Computed values

Compound, Space group, Functional, Remark, Result
PbWO5, Pm, GGA-PBEsol, -, unit cell volume (14 atoms) 193.0 Å³
Ba₂Rh, "P3̄m1, #164", GGA-PBEsol, -, unit cell volume (Z = 3) 354.2 Å³; volume per atom 39.35 Å³
Zr₃Cu₄Si₂, "P6̄2m, #189", r²SCAN, -, unit cell volume (Z = 1) 138.4 Å³
Pd8CuAgIn6, I4/mmm, r²SCAN, -, unit cell volume (32 atoms) 537.7 Å³
VS, P63/mmc, r²SCAN, -, unit cell volume (Z = 2) 62.68 Å³
Hf₂ZrVS₈, "P3̄m1, #164", PBE+D3(BJ), -, unit cell volume (12 atoms) 244.8 Å³
W3MoS4Se4, Pm, GFN1-xTB (tight binding), -, unit cell volume 216.0 Å³; number of formula units Z 1; volume per atom 18.00 Å³
MgPt₆In, "P4/mmm, #123", r²SCAN, -, unit cell volume (Z = 1) 125.3 Å³
Mn₂O(PO₄), "C2/c, #15", r²SCAN+U, -, unit cell volume (Z = 4) 369.3 Å³; volume per atom 11.54 Å³
1T-SnSSe, -, r²SCAN+D3(BJ), -, unit cell volume (3 atoms) 73.73 Å³
Ba₂Mg₂As₂O, "I4/mmm, #139", HSE, -, unit cell volume (Z = 2) 330.1 Å³; volume per atom 23.58 Å³
Sr₂TiSnO₆, "Fm3̄m, #225", r²SCAN, -, unit cell volume 506.3 Å³; number of formula units Z 4
Hf₃ZrMo₂Si₄, "Amm2, #38", GGA-PBEsol, -, unit cell volume 328.5 Å³; number of atoms in the cell 20
La₃GeTe₂, "C2/c, #15", r²SCAN+rVV10, -, unit cell volume (24 atoms) 788.4 Å³
Ba₂CrNbO₆, "Fm3̄m, #225", PET-OMat-S (machine-learned potential), not the ground state, unit cell volume 546.6 Å³; number of atoms in the cell 40
FeSi-type PtGa, -, r²SCAN, -, unit cell volume 119.2 Å³; number of formula units Z 4; volume per atom 14.90 Å³
LaAlTe₃, "I4̄m2, #119", PET-OMat-S+D3(BJ) (machine-learned potential), -, unit cell volume (Z = 2) 362.5 Å³
PbSnO₃ (lead metastannate), "R3m, #160", HSE12s, -, "unit cell volume (hexagonal axes, 15 atoms) 204.1 Å³"
B₆C, "R3̄m, #166", SCAN+rVV10, -, unit cell volume (hexagonal axes) 322.6 Å³; number of formula units Z 6; volume per atom 7.681 Å³
In₂GaAlP₄, "Pmm2, #25", LDA, -, unit cell volume 177.8 Å³; number of atoms in the cell 8; volume per atom 22.23 Å³
Hf₂Zr₂FeNiAs₂, "Pm, #6", GGA-PBEsol, -, unit cell volume (8 atoms) 135.7 Å³
polar orthorhombic zirconium dioxide, -, GGA-PBEsol, -, unit cell volume (Z = 4) 134.6 Å³; volume per atom 11.22 Å³
ErMn₂Ge₂, "I4/mmm, #139", r²SCAN, -, unit cell volume (Z = 2) 177.4 Å³
CaAg₂In, "Fm3̄m, #225", GGA-PBEsol, -, unit cell volume 332.2 Å³; number of formula units Z 4
ScTaRuIn, P4mm, r²SCAN, -, unit cell volume (4 atoms) 74.87 Å³
CaHF (calcium hydride fluoride), "F4̄3m, #216", LDA, -, unit cell volume (12 atoms) 149.1 Å³
Sc3Mn2CuPb3, Amm2, PET-OMat-S (machine-learned potential), -, unit cell volume (Z = 2) 378.4 Å³
NbAu2, P6/mmm, r²SCAN, -, unit cell volume 51.78 Å³; number of atoms in the cell 3
Ti₂CSi, "R3̄m, #166", r²SCAN, -, unit cell volume (hexagonal axes) 156.3 Å³; number of atoms in the cell 12; volume per atom 13.02 Å³
La₅YAs₆, "C2/m, #12", GGA-PBEsol, -, unit cell volume 665.3 Å³; number of formula units Z 2; volume per atom 27.72 Å³
PbZrO3, P4mm, GGA-PBEsol, -, unit cell volume (Z = 1) 72.05 Å³
GaAlS3, R-3c, GGA-PBEsol, -, "unit cell volume (hexagonal axes, 30 atoms) 543.5 Å³"